| Crystal | Symmetry | Case | Functional | Result |
|---|---|---|---|---|
| L12 HfAl3 | - | - | PET-OMAD, quasi-harmonic to first order, at constant pressure (on a structure that the potential relaxed and DFT didn't) | constant-pressure heat capacity at 300 K from a machine-learning potential 96.0 J/(mol K) |
| chalcopyrite BeSnAs2 | I-42d, tetragonal | temperature: 300 | PET-MAD, anharmonic (SCPH), at 300 K, on a structure that the potential relaxed and DFT didn't | volume at 300 K from SCPH with a machine-learned potential 22.45 Å³ per atom; S_vib (300 K, SCPH, MLIP) 115.2 J/(mol K) |
| ThBeGa2B | I4mm | element: B | PET-MAD, harmonic, at constant volume, on a structure that the potential relaxed and DFT didn't | harmonic heat capacity at 298 K by a learned potential 109.0 J/(mol K) |
| Mg5Rh6Sb6 | Im-3m, cubic | - | a learned potential, quasi-harmonic to first order, at constant pressure, on a structure that the potential relaxed and DFT didn't | constant-pressure heat capacity at 300 K from a machine-learning potential 411 J/(mol K) |
| Rb2BaTe2 | P-3m1 | element: Ba | PET-MAD, harmonic (on a structure that the potential relaxed and DFT didn't) | edge ratio ν_high/ν_low of the lowest-lying vibrational band gap predicted by an ML potential (1 for a gapless spectrum) 1; EZP (ML potential) 13.5 meV atom⁻¹; MLIP vibrational entropy S_vib at 298 K 265.5 J/(mol K); harmonic heat capacity at 298 K by a learned potential 123.5 J/(mol K); barium phonon band centre from a machine-learned interatomic potential 66 cm^-1; 1D u_rms (Ba, 298 K, ML potential) 0.139 Å |
| ZrNb3C4 | Pm-3m | - | DFT (PBEsol) | mean linear thermal expansivity at 300 K 5.530 ×10⁻⁶ K⁻¹; thermodynamic Grüneisen parameter γth at 300 K 1.833; Cp(300 K) 149.84 J/(mol K); standard entropy at 298.15 K 133.84 J/(mol K) |
| EuAsO4 | I41/amd | - | PET-OMat, harmonic (on a structure that the potential relaxed and DFT didn't) | edge ratio ν_high/ν_low of the lowest-lying vibrational band gap predicted by an ML potential (1 for a gapless spectrum) 1.67; EZP (ML potential) 62.5 meV atom⁻¹; MLIP vibrational entropy S_vib at 298 K 138.0 J/(mol K); harmonic heat capacity at 298 K by a learned potential 117.0 J/(mol K) |
| K2HgO2 | I4/mmm, tetragonal | - | DFT (PBEsol) | standard entropy at 298.15 K 172.95 J/(mol K) |
| CdZnSeTe | R3m, rhombohedral | - | PET-OMAD-S (machine-learned potential) | lowest optical phonon frequency at Γ (imaginary shown as negative) 36.35 cm^-1; mean linear thermal expansivity at 300 K 5.659 ×10⁻⁶ K⁻¹; thermodynamic Grüneisen parameter γth at 300 K 0.561; Cp(300 K) 96.76 J/(mol K); standard entropy at 298.15 K 170.56 J/(mol K) |
| LuNi2Si2 | I4/mmm, tetragonal | - | DFT (PBEsol) | lowest optical phonon frequency at Γ (imaginary shown as negative) 139.4 cm^-1; mean linear thermal expansivity at 300 K 9.851 ×10⁻⁶ K⁻¹; thermodynamic Grüneisen parameter γth at 300 K 1.705; Cp(300 K) 114.15 J/(mol K); standard entropy at 298.15 K 139.85 J/(mol K) |
| ReRhPt | Pnma, orthorhombic | element: Pt | PBEsol, harmonic, at constant volume | PBEsol harmonic phonon heat capacity CV at 298 K 71.1 J/(mol K) |
| Heusler LiAg2Sn | - | - | DFT (PBEsol) | lowest optical phonon frequency at Γ (imaginary shown as negative) 88.37 cm^-1; mean linear thermal expansivity at 300 K 23.33 ×10⁻⁶ K⁻¹; thermodynamic Grüneisen parameter γth at 300 K 2.322; Cp(300 K) 99.92 J/(mol K); standard entropy at 298.15 K 169.20 J/(mol K) |